r2SCAN meta-GGA run on Mn5Ni8Cu3Ga4 (I4mm) finished: magnetic moment = 23.0 μB/formula unit
r2SCAN meta-GGA run on LaPtAl (P21/c) finished: total spin moment = 0.00 μB/formula unit
WC run on V4Mo3Co (P4/mmm) (remark: another spin order may be lower) finished: total spin moment = 1.01 μB per formula unit
HSE06 hybrid DFT run on GePN3 (P21) finished: total spin moment = 0.00 μB/formula unit
vdW-DF-C09 run on Ba3RuO5 (Immm) (remark: other calculations of this phase find no net moment) finished: net magnetic moment = 0.78 μB per formula unit
r2SCAN meta-GGA run on Fe4Co (Fmmm) finished: net moment = 12.41 μB/formula unit
DFT (PBEsol) run on PdCoAu6 (I4/mmm) (remark: another spin order may be lower) finished: net magnetic moment per f.u. = 2.02 μB
vdW-DF run on Hf2Ti2VN5 (Imm2) (remark: another spin order may be lower) finished: total magnetic moment = 1.13 μB per formula unit
HSE06 hybrid DFT run on Ti2TaV3C4 (P-3m1) (remark: another spin order may be lower) finished: magnetic moment = 2.57 μB per formula unit
PBE0 run on Sr2Ru3O8 (C2/m) finished: magnetic moment = 0.00 μB per formula unit
HSE06 hybrid DFT run on KLaTa2O7 (Amm2) finished: total magnetization = 0.00 μB per formula unit
r2SCAN meta-GGA run on MnGa4 (Im-3m) finished: total spin moment = 0.00 μB/formula unit
r2SCAN meta-GGA run on Sr2Au2GeSi (P-6m2) finished: net moment per formula unit = 0.65 μB
r2SCAN meta-GGA run on CrN (F-43m) finished: net moment per formula unit = 2.13 μB
WC run on MnPd2In (Fm-3m) finished: net moment = 4.22 μB/formula unit
r2SCAN meta-GGA run on TiOsB (P-62m) finished: magnetic moment per formula unit = 0.00 μB
r2SCAN meta-GGA run on V2Ni2Ga (Cmmm) finished: magnetic moment = 0.00 μB per formula unit
r²SCAN+rVV10 run on RbBiO2 (C2/c) finished: magnetic moment per formula unit = 0.00 μB
r2SCAN meta-GGA run on VBiO3 (Pnma) (remark: another spin order may be lower) finished: net magnetic moment = 2.0 μB per formula unit
DFT (PBEsol) run on ScTa3C4 (R-3m) finished: magnetic moment = 0.00 μB/formula unit
r²SCAN+rVV10 run on Zn15SiSe6S10 (R3m) finished: net moment per formula unit = 0.00 μB
r²SCAN+rVV10 run on Ba5In4Te4S7 (Imm2) finished: total magnetization = 0.00 μB per formula unit
r²SCAN+rVV10 run on CuZn5S5Cl (Pmc21) finished: magnetic moment per formula unit = 0.00 μB
HSE06+D3 run on Cu2HgGeTe4 (I-42m) finished: net moment = 0.00 μB/formula unit